{"formula": "Sn4Ir4Y3", "sg": "Immm, No. 71", "xc": "r²SCAN", "resistivity times mean free path along worst axis [×10⁻¹⁶ Ω m²]": 47.1}
{"formula": "AlFeLa2O6", "sg": "I4/m, No. 87", "case": "-1.5% biaxial strain in the (001) plane", "xc": "PBEsol+U", "remark": "not the ground state", "calculated band gap [eV]": 2.23}
{"formula": "SnCrAlO6", "sg": "P42nm, No. 102", "case": "at 600 K", "xc": "r²SCAN+U", "lattice thermal conductivity [W/(m K)]": 4.9, "isotopically pure lattice thermal conductivity [W/(m K)]": 4.9, "lattice thermal conductivity in 100 nm grains [W/(m K)]": 3.9, "lattice thermal diffusivity [mm²/s]": 1.3, "isochoric heat capacity [MJ/(m³ K)]": 3.76, "heat capacity weighted anharmonic linewidth percent of frequency": 3.9}
{"formula": "Ni4Rh3Ir", "sg": "C2/m", "xc": "r²SCAN", "states at the Fermi level [per eV per atom]": 1.13}
{"formula": "In2S2Se", "sg": "I41md, No. 109", "xc": "HSE", "calculated smallest direct gap [eV]": 2.696}
{"formula": "PtLi2P", "sg": "R3m, No. 160", "xc": "r²SCAN", "width of hyperbolic range [eV]": 0.81, "mean interband ε2 from 800 to 2500 nm": 6.9}
{"formula": "CdAgRb2Cl5", "sg": "Cmc21, No. 36", "xc": "r²SCAN+rVV10", "electron density of states mass [m_e]": 0.44, "effective density of conduction states at 300 K [per cm³]": 7.4e+18, "distance to the next conduction band [eV]": 0.55, "hole mass [m_e]": 4.0, "hole density of states mass [m_e]": 5.1, "effective density of valence states at 300 K [per cm³]": 2.9e+20}
{"formula": "CoK2Se2", "sg": "Ibam, No. 72", "case": "at 300 K", "xc": "r²SCAN+rVV10", "median speed (heat carriers along the best direction) [km/s]": 1.4, "median lifetime (heat carriers along the best direction) [ps]": 6.6}
{"formula": "Au2SnSSe2", "sg": "Cmc21", "xc": "LDA", "hole mass (harmonic mean over directions) [m_e]": 0.931}
{"formula": "RhLaO3", "sg": "Cmcm, No. 63", "xc": "r²SCAN", "hole mass (along c) [m_e]": 1.3, "hole mass (along a) [m_e]": 2.3, "hole mass (along b) [m_e]": 8.4}
{"formula": "RuBeSi", "sg": "Fdd2", "xc": "r²SCAN", "density [g/cm³]": 6.87, "energy above competing phases [meV/atom]": -116, "cohesive energy [eV/atom]": 5.57}
{"formula": "VCa2O4Cl", "sg": "Pbcm, No. 57", "case": "lanthanum dopant on a calcium site (La_Ca), site 4d at 0.36 0.53 0.25", "xc": "r²SCAN with HSE06 band edges", "remark": "further charges may be stable", "unpaired electrons (charge +1)": 0.00, "unpaired electrons (charge 0)": 1}